{"formula": "Si4GeC3", "sg": "P-43m", "xc": "PET-OMAD-S (machine-learned potential)", "mean linear thermal expansion coefficient at 300 K [10⁻⁶/K]": 1.949, "mean Grüneisen parameter at 300 K": 0.418, "heat capacity at constant pressure at 300 K [J/(mol K)]": 135.20, "entropy at 298.15 K [J/(mol K)]": 110.00}
{"formula": "anti-CdCl2-type cesium oxide (Cs2O)", "case": "at 3 GPa", "xc": "PET-OMAD-S (machine-learned potential)", "lowest optical phonon at the zone centre (negative if imaginary) [cm⁻¹]": 70.41, "mean linear thermal expansion coefficient at 300 K [10⁻⁶/K]": 28.18, "thermal expansion coefficient across the c axis at 300 K [10⁻⁶/K]": 77.63, "thermal expansion coefficient along the c axis at 300 K [10⁻⁶/K]": -70.71, "mean Grüneisen parameter at 300 K": 1.572, "heat capacity at constant pressure at 300 K [J/(mol K)]": 74.64, "expt.": "Cs2O (R-3m) at ambient pressure: heat capacity 76 J/(mol K) (298 K)"}
{"formula": "LiSr3SbO6", "sg": "R-3c, #167", "case": "element: Sb", "xc": "r2SCAN, harmonic, at constant volume", "harmonic heat capacity at 298 K by r2SCAN [J/(mol K)]": 226}
{"formula": "TlAl2AsO6", "sg": "P312, #149", "xc": "PBEsol, quasi-harmonic to first order, at constant pressure, with the electrons' part, if any", "heat capacity at constant pressure at 300 K by PBEsol [J/(mol K)]": 179}
{"formula": "CsRb2I3", "sg": "P-3m1, #164", "xc": "PET-OMAD-S (machine-learned potential)", "mean linear thermal expansion coefficient at 300 K [10⁻⁶/K]": 43.46, "mean Grüneisen parameter at 300 K": 1.705, "heat capacity at constant pressure at 300 K [J/(mol K)]": 158.76, "entropy at 298.15 K [J/(mol K)]": 361.68}
{"formula": "Lu3AlO6", "sg": "R-3", "xc": "r2SCAN, harmonic", "ratio of the lowest phonon gap's upper edge to its lower (1 if there is no gap) by r2SCAN": 1.28, "zero-point energy by r2SCAN [meV per atom]": 65.4, "vibrational entropy at 298 K by r2SCAN [J/(mol K)]": 193}
{"formula": "Zn4Te3O", "sg": "P-43m, #215", "xc": "DFT (PBEsol)", "mean linear thermal expansion coefficient at 300 K [10⁻⁶/K]": 7.754, "mean Grüneisen parameter at 300 K": 0.857, "heat capacity at constant pressure at 300 K [J/(mol K)]": 190.40, "entropy at 298.15 K [J/(mol K)]": 311.28}
{"formula": "Ba3CaMn3O9", "sg": "P-6m2, #187", "xc": "PET-OMat, harmonic, at constant volume, on a structure that the potential relaxed and DFT didn't", "harmonic heat capacity at 298 K by a learned potential [J/(mol K)]": 331}
{"formula": "HgTl3Bi", "sg": "I4mm, #107", "xc": "PBEsol, quasi-harmonic to first order, at constant pressure, with the electrons' part, if any", "heat capacity at constant pressure at 300 K by PBEsol [J/(mol K)]": 136.0}
{"formula": "full-Heusler Fe2NbAl", "xc": "PBEsol, quasi-harmonic to first order, at constant pressure", "heat capacity at constant pressure at 300 K by PBEsol [J/(mol K)]": 89.2}
{"formula": "NaSn2(AsO4)3", "sg": "R-3", "case": "element: Sn", "xc": "r2SCAN+rVV10, harmonic", "ratio of the lowest phonon gap's upper edge to its lower (1 if there is no gap) by r2SCAN": 1.09, "zero-point energy by r2SCAN [meV per atom]": 74.1, "vibrational entropy at 298 K by r2SCAN [J/(mol K)]": 374, "mean frequency of Sn's vibrations by r2SCAN [cm⁻¹]": 213, "mean force constant of Sn by r2SCAN [N/m]": 454, "root-mean-square displacement of Sn along one axis at 0 K by r2SCAN [Å]": 0.0325}
{"formula": "CuNiPt2O6", "sg": "Immm, #71", "xc": "PET-OMat, harmonic, on a structure that the potential relaxed and DFT didn't", "ratio of the lowest phonon gap's upper edge to its lower (1 if there is no gap) by a learned potential": 1, "zero-point energy by a learned potential [meV per atom]": 69.1, "vibrational entropy at 298 K by a learned potential [J/(mol K)]": 184}